Simulation summary

CaAl2SiO6 (Cc), electrons by HSE06+SOC → maximum PF/τ at 300 K 2.7 ×10¹⁰ W/(m K² s), maximum PF/τ at 600 K 7.6 ×10¹⁰ W/(m K² s), maximum PF/τ at 900 K 14 ×10¹⁰ W/(m K² s)